Ca32Ti7MoN32 (space group P1) by DFT (PBEsol) → unit-cell volume (Z = 1) 1110 Å³
ecandrewsite (zinc metatitanate) by hybrid DFT (HSE06) → cell volume (hexagonal axes) 309.3 Å³, number of atoms in the cell 30